Computed values

cubic TiV₄W (F4̄3m, cubic) by PET-OMat-S (machine-learned potential) => cell volume (24 atoms) 347.9 Å³
monoclinic La₂MgIn₂ (C2/m, monoclinic) by r2SCAN => cell volume 607.2 Å³, number of formula units Z 4, volume per atom 30.36 Å³
Cd2Hg4S5Te (P3) by Stillinger-Weber (force field) => volume of the conventional unit cell (12 atoms) 315.7 Å³
Hf2PtNiSi2 (R3m) by LDA => unit cell volume (hexagonal axes) 299.8 Å³, number of atoms in the cell 18